Cs4SiBr3 (P-42m) | diffusion Monte Carlo on cohesion (with LDA's fixed nodes) | diffusion Monte Carlo cohesive energy: 3.01 eV/atom
β-trisilicon tetranitride (P6_3/m) | diffusion Monte Carlo on cohesion (with LDA's fixed nodes) | diffusion Monte Carlo cohesive energy: 6.08 eV/atom; vs expt.: Si3N4 (α, P31c): cohesive energy 3993.2 kJ/mol